Compound & Space group & Functional & Smallest vertical gap relative to the band gap E$_g$, both from DD-r2SCANH [eV] \\
\hline
Mg$_3$WN$_4$ & #31 & DD-r²SCANH with spin-orbit coupling & 0.08 \\
defect chalcopyrite zinc aluminum telluride & - & DD-r²SCANH with spin-orbit coupling & 0.15 \\
AgAsS & #62 & DD-r²SCANH with spin-orbit coupling & 0.11 \\
Zn$_2$SnGeAs$_4$ & #82 & DD-r²SCANH with spin-orbit coupling & 0.00 \\